## RbCrBr3 (Pm-3m)
r2SCAN+rVV10 results
unit-cell volume (5 atoms): 143.3 Å³

## PbTeI6 (#149)
rev-vdW-DF2 results
unit-cell volume (8 atoms): 344.6 Å³
volume per atom: 43.08 Å³

## FeO (#15)
DFT (r2SCAN) results
unit-cell volume (Z = 4): 92.64 Å³
volume per atom: 11.58 Å³

## ClF3 (#36)
PBEsol+D3 results
unit-cell volume (16 atoms): 222.6 Å³

## ordered Hf0.5Ti0.5O2 (#115)
SevenNet-0 (machine-learned potential) results
unit-cell volume: 64.01 Å³
number of atoms in the cell: 6

## AlInN2 (#115)
MACE-MPA-0 (machine-learned potential) results
unit-cell volume: 51.74 Å³
number of formula units Z: 1

## HfCu (#129)
DFT-PBEsol results
unit-cell volume (Z = 2): 65.32 Å³

## Cs4TlBr5 (I4)
DFT (LDA) results
unit-cell volume: 801.7 Å³
number of atoms in the cell: 20

## Mn2CuCdSb2 (#160)
DFT-PBEsol results
unit-cell volume (hexagonal axes, Z = 3): 371.1 Å³
volume per atom: 20.62 Å³

## TiWV2C4 (#12)
DFT (r2SCAN) results
unit-cell volume: 152.9 Å³
number of formula units Z: 2

## Rb2CuFeCl6 (#139)
r2SCAN+U+rVV10 results
unit-cell volume (Z = 2): 479.0 Å³

## LaCu4Mn3O12 (Im-3)
DFT (r2SCAN) results
unit-cell volume: 397.2 Å³
number of formula units Z: 2

## Au2PbSnO4 (P-3m1)
WC results
unit-cell volume: 136.6 Å³
number of atoms in the cell: 8

## BaMgSiO4 (#173)
DFT (r2SCAN) results
unit-cell volume: 211.5 Å³
number of formula units Z: 2

## Cd3Zn3S5Se (#156)
DFT-PBEsol results
unit-cell volume: 269.2 Å³
number of atoms in the cell: 12

## MoN (#139)
DFT (LDA) results
unit-cell volume (Z = 4): 89.57 Å³